First-principles data

Within AM05, ScPtCo2 (P4/mmm) (remark: another spin order may be lower) is found to have a net moment of 2.74 μB/formula unit.
Within r2SCAN+U, orthorhombic CrVO4 (Cmcm) is found to have a net moment of 0.00 μB per formula unit.
ilmenite-type MgTiO3 was studied in hybrid DFT (HSE06), where its total magnetic moment equals 0.00 μB per formula unit.
Within r2SCAN+rVV10, Y3Co7Au2 (R-3m) (remark: another spin order may be lower) is found to have a magnetic moment of 9.53 μB/formula unit.